First-principles data

r2SCAN meta-GGA run on VPtS₄ (P2/m) (remark: another spin order may be lower) finished: magnetic moment = 1.05 μB/formula unit
r2SCAN meta-GGA run on Zn₂EuSb₂ (P3̄m1) finished: magnetic moment per formula unit = 6.97 μB
GGA-PBE run on TiBiFe2O6 (R3) (remark: not the ground state) finished: magnetic moment = 9.0 μB/formula unit
r2SCAN meta-GGA run on LaY2Al4 (Immm) finished: net magnetic moment = 0.49 μB/formula unit